Simulation summary

1. trigonal Cs₂I₆LiRu (space group P-3m1, no. 164): r²SCAN+rVV10 (remark: the magnetic order is undecided) total magnetization per formula unit 1.0 μB
2. As₁₂BaFe₄ skutterudite: r2SCAN total magnetization per formula unit 1.94 μB
3. cubic Br₂Cu (space group Pa-3, no. 205): HSE06 (remark: doubtful; another spin order may be lower) total magnetization per formula unit 1.00 μB
4. trigonal Al₂Be₂CaN₄ (space group P-3m1, no. 164): r2SCAN total magnetization per formula unit 0.00 μB
5. rhombohedral LaS₈Zr₄ (space group R-3m, no. 166): r2SCAN total magnetization per formula unit 0.00 μB
6. rhombohedral Co₄MgTi₃ (space group R-3m, no. 166): r2SCAN total magnetization per formula unit 2.02 μB
7. CsRbCa2HfNb2O10 (space group P21/c): r2SCAN total magnetization per formula unit 0.00 μB
8. monoclinic Ba₄Fe₆O₁₆Re (space group C2, no. 5): PBE+U (remark: another spin order may be lower) total magnetization per formula unit 1.00 μB
9. NaBa2N (space group P63/mmc): r2SCAN total magnetization per formula unit 0.14 μB
10. rhombohedral I₆Na₃Y (space group R3, no. 146): r²SCAN+rVV10 total magnetization per formula unit 0.00 μB
11. tetragonal HfLa₂ (space group I4/mmm, no. 139): r²SCAN+rVV10 total magnetization per formula unit 0.00 μB
12. Cr5O12 (space group P213): r²SCAN+U total magnetization per formula unit 0.00 μB